First-principles data

In₂AgSbTe₂ in Cmc2₁, No. 36; r2SCAN+rVV10 and r2SCAN; largest shear thickness coupling k2 0.5 %; largest clamped film e31f 0.16 C/m²; largest harvesting figure 0.18 GPa
VTl₂Br₆ in C2/m, No. 12; r2SCAN+U+rVV10; magnetisation 0.044 T
V₀.₅Ru₀.₅O₂ in Pmma, No. 51, substitutionally disordered alloy; r2SCAN+U; mean sizes of spin moments in atomic spheres (Ru) 0.93 μB; mean sizes of spin moments in atomic spheres (V) 0.87 μB
Pb₂KCl₅ in P2₁/c, No. 14, geometry: r2SCAN-rVV10; HSE06 hybrid DFT (remark: it relaxed far from the starting structure); theoretical least direct gap 4.73 eV [measured: band gap = 4.79 eV (monoclinic)]
Heusler ScNi2Sn in Fm-3m; r2SCAN meta-GGA; permittivity at 633 nm (ε1) -4.1; permittivity at 633 nm (ε2) 19
Zn₂GeO₄ in R-3, No. 148; r2SCAN shifted to the HSE06 gap; refractive index at 589 nm (across c) 1.77; refractive index at 589 nm (along c) 1.79 [measured: refractive index = 1.769 (hexagonal, at 589 nm, in the basal plane), refractive index = 1.802 (hexagonal, at 589 nm, along c)]
NiNa₂O₂ in Cmc2₁, No. 36; r2SCAN+U; largest longitudinal e 0.20 C/m²; largest longitudinal d 10.5 pC/N; largest shear d 23.4 pC/N; size of hydrostatic d 0.8 pC/N; largest longitudinal g 144 mV m/N; largest thickness coupling k2 0.6 %
GaKH₄ in Pnma, No. 62, p-type transport; HSE06 with spin–orbit coupling; Seebeck coefficient at 900 K (doping 1e+18 per cm³) 808 μV/K; Seebeck coefficient at 900 K (doping 1e+19 per cm³) 609 μV/K; Seebeck coefficient at 900 K (doping 1e+20 per cm³) 412 μV/K; Seebeck coefficient at 900 K (doping 1e+21 per cm³) 217 μV/K
AlIn₆As₆Sb in R3m, No. 160, pressure: 2 GPa; DFT (PBEsol); lowest optical phonon at the zone centre (negative if imaginary) 21.92 cm⁻¹
amorphous Ge51Ta49 oxide; r2SCAN with HSE06's shift (remark: a learned potential made the glass); theoretical Tauc gap 4.955 eV; refractive index at 633 nm 1.894
ZrVO4 in I41/a, (001) surface; r2SCAN meta-GGA; surface ionization energy 5.3 eV
AlIn₂N₂P in Pm, No. 6, Si substituting for P (next to 4 In), substituted fraction x = 1/4; DFT-LDA; density of states within about 0.4 eV of the Fermi level 0.089 states/eV per atom
Pd8Sb2P in C2/m; r2SCAN meta-GGA; states at the Fermi level per eV per atom of its element (Pd 4d) 0.28; states at the Fermi level per eV per atom of its element (Sb 5s) 0.072; states at the Fermi level per eV per atom of its element (Sb 5p) 0.43; states at the Fermi level per eV per atom of its element (P 3p) 0.41
FeGaCu₂O₄ in P-6m2, No. 187, shear strain of +0.75% between the [1-100] and [0001] directions; r2SCAN meta-GGA; magnetic moment 0.6 μB/atom
(110)-oriented Cu₃As surface in I-43d, No. 220; r2SCAN meta-GGA; work function 4.5 eV
CeCoOs in Imma; r2SCAN meta-GGA; reflectance (450 nm) 59 %; reflectance (550 nm) 60 %; reflectance (633 nm) 61 %; reflectance (650 nm) 61 %